* CoCr3O24P6Te2 (P1): r²SCAN+U NV (300 K) 7.9e+20 cm⁻³, E(VB) − E(VB−1) in the spin channel of the valence-band maximum 0.01 eV, energy distance to the opposite-spin VBM 0.35 eV